Computed values

Crystal & Space group & Theory & Result \\
\hline
Ga$_4$NP$_2$As & P$\bar{4}$m2, no. 115 & LAK & unit-cell volume (Z = 1) 152.5 Å³ \\
V$_4$Mo$_2$MnFe & Pmm2, no. 25 & HISS & unit-cell volume (8 atoms) 102.2 Å³; volume per atom 12.77 Å³ \\
LuRu$_3$B$_2$ & P6/mmm, no. 191 & DFT-r2SCAN & unit-cell volume 77.04 Å³; number of atoms in the cell 6; volume per atom 12.84 Å³ \\
MgBeGe$_2$P$_4$ & I$\bar{4}$, no. 82 & DFT-HSE06 & unit-cell volume (16 atoms) 314.5 Å³ \\
Ta3Nb2W & P21/m & DFT-r2SCAN & unit-cell volume (Z = 2) 211.6 Å³ \\
LiCaN & F$\bar{4}$3m, no. 216 & DFT-r2SCAN & unit-cell volume 167.5 Å³; number of formula units Z 4 \\
TaPtGa & P6$_3$/mmc, no. 194 & DFT-r2SCAN & unit-cell volume 94.32 Å³; number of atoms in the cell 6 \\
Na$_2$SnGeI$_6$ & R3, no. 146 & DFT (LDA) & unit-cell volume (hexagonal axes) 1058 Å³; number of atoms in the cell 30 \\
BaNiC$_2$ & Amm2, no. 38 & DFT-r2SCAN & unit-cell volume (8 atoms) 125.9 Å³; volume per atom 15.74 Å³ \\
ScSiBi$_4$ & P2/c, no. 13 & r2SCAN+rVV10 & unit-cell volume 2154 Å³; number of formula units Z 12 \\
Sr$_2$BN$_2$Cl & Pnma, no. 62 & DFT-r2SCAN & unit-cell volume 478.8 Å³; number of formula units Z 4 \\
selenium(IV) oxide (SeO$_2$) & Fm$\bar{3}$m, no. 225 & rev-vdW-DF2 & unit-cell volume (12 atoms) 130.7 Å³ \\